Q: What does DFT-PBEsol give for the (001) surface of monoclinic NaSbS2 (C2/c) (5.7 Å film)?
A: The E_vac − E_VBM is 5.0 eV.

Q: What does hybrid DFT (HSE06) give for PbBi₂O₄ (lead bismuth oxide) (P1)?
A: The calculated band-gap energy is 2.5 eV.